First-principles data

[r²SCAN] PbHfSe3 (Amm2): unit-cell volume (10 atoms) = 289.4 Å³
[TPSS] Zn2STe (No. 160): unit-cell volume (hexagonal axes) = 288.6 Å³, number of formula units Z = 3, volume per atom = 24.05 Å³
[r²SCAN] PbTe2 (No. 140): unit-cell volume (12 atoms) = 405.7 Å³, volume per atom = 33.81 Å³
[PET-OMat-S (machine-learned potential)] Ag2InSe2S (No. 9): unit-cell volume = 643.4 Å³, number of atoms in the cell = 24
[r²SCAN] Ni3Pb2As2 (No. 166): unit-cell volume (hexagonal axes) = 375.1 Å³, number of atoms in the cell = 21
[r²SCAN+rVV10] CsRbAuP (No. 11): unit-cell volume = 256.6 Å³, number of formula units Z = 2
[r²SCAN] dipotassium tetraiodozincate (No. 11): unit-cell volume = 588.6 Å³, number of atoms in the cell = 14
[r²SCAN] La2NSeF (No. 67): unit-cell volume = 430.8 Å³, number of atoms in the cell = 20